DFT results

La4FeO8 [Cmmm] by r2SCAN+U => Curie-Weiss temperature θCW -42 K
SrAg₃S₃ [R3̄] by r²SCAN => formation energy per atom -0.69 eV per atom